Simulation summary

## Nb₂Se (space group P4/nmm)
linear response in r2SCAN results
λ: 0.91

## Zr₂CO (space group C2/c)
linear response in r2SCAN results
λ: 0.51

## Heusler ScCu2In (space group Fm-3m)
linear response in r2SCAN results
λ: 0.29

## ZrSc₃C₃O (space group Pm3̄m)
linear response in PBEsol results
λ: 0.44

## InTi₃C₄ (space group Pm3̄m)
linear response in r2SCAN results
λ: 0.45

## Zn₂Ag₁₀Ca (space group Fmmm)
linear response in r2SCAN results
λ: 0.28